Calculated properties

Formula  Symmetry  Functional  Total spin moment [μB per formula unit]
PdSe  P42/mbc  DFT-r2SCAN  0.00
Th2PON  P3m1, No. 156  DFT-r2SCAN  0.00